ScC in Pnma, (112) facet by DFT-PBEsol => work function 3.54 eV